| Formula | Symmetry | Theory | Result |
|---|---|---|---|
| BaSr2Lu4O9 | R3 | r2SCAN+D3(BJ) | volume of the unit cell (hexagonal axes) 739.1 Å³; number of formula units Z 3 |
| BaSrCa4P2Sb2 | I4mm | SCAN+rVV10 | volume of the unit cell 726.5 Å³; number of formula units Z 2; volume per atom 36.33 Å³ |
| Cu2SiTe3 | C222 | r²SCAN | volume of the unit cell (Z = 4) 622.8 Å³ |
| La2CuSi | Fm-3m | MACE-MPA-0 (machine-learned potential) | volume of the unit cell (16 atoms) 399.2 Å³ |
| Ti6Ga2N | I4/mmm | r²SCAN | volume of the unit cell 267.1 Å³; number of atoms in the cell 18 |
| Ga2Al2GeO8 | C2/m | PBEsol | volume of the unit cell 268.6 Å³; number of atoms in the cell 26 |
| TiNi2Zn3 | P4/mmm | r2SCAN+rVV10 | volume of the unit cell (Z = 1) 75.71 Å³ |
| Nb3W5 | Im-3m | PBEsol | volume of the unit cell 260.0 Å³; number of formula units Z 2 |
| AlB3P4 | P-43m | PBEsol | volume of the unit cell 109.3 Å³; number of atoms in the cell 8; volume per atom 13.67 Å³ |
| SrSnF6 | R-3m | LDA | volume of the unit cell (hexagonal axes, 24 atoms) 306.2 Å³; volume per atom 12.76 Å³ |
| Cd(IO3)2 | C2/c | r²SCAN | volume of the unit cell (Z = 4) 544.0 Å³ |
| MnCo2Ni8 | C2/m | MACE-MPA-0 (machine-learned potential) | volume of the unit cell 245.1 Å³; number of formula units Z 2 |
| V3Zn3Al | P63/m | PET-OMAD-S (machine-learned potential) | volume of the unit cell 188.7 Å³; number of atoms in the cell 14 |
| GeSi2N4 | Pm | PET-MAD-S 1.6 (machine-learned potential) | volume of the unit cell (Z = 2) 153.9 Å³ |
| Ca13Pb2Ti15Tc2O48 | P1 | r²SCAN | volume of the unit cell 906.4 Å³; number of atoms in the cell 80 |
| VNbO5 | P4/nmm | HSE06+D3 | volume of the unit cell 191.1 Å³; number of atoms in the cell 14 |
| Tm4SeS5 | P1 | r²SCAN | volume of the unit cell (10 atoms) 255.5 Å³ |
| Li2BeTe2 | I-42d | r²SCAN | volume of the unit cell 433.4 Å³; number of atoms in the cell 20; volume per atom 21.67 Å³ |
| Ca5GeAs2 | Ama2 | r2SCAN+rVV10 | volume of the unit cell 857.0 Å³; number of formula units Z 4; volume per atom 26.78 Å³ |
| Y3C | R-3c | r²SCAN | volume of the unit cell (hexagonal axes) 603.8 Å³; number of atoms in the cell 24 |
| YPd2Ge | Pnma | r²SCAN | volume of the unit cell 291.7 Å³; number of formula units Z 4; volume per atom 18.23 Å³ |
| MgNi2P2 | I4/mmm | PBEsol | volume of the unit cell 130.3 Å³; number of atoms in the cell 10 |
| BaSrCa2O2S2 | P3m1 | LDA | volume of the unit cell 186.1 Å³; number of atoms in the cell 8 |
| Li2TaVO6 | R3 | r2SCAN+rVV10 | volume of the unit cell (hexagonal axes, 30 atoms) 294.6 Å³; volume per atom 9.820 Å³ |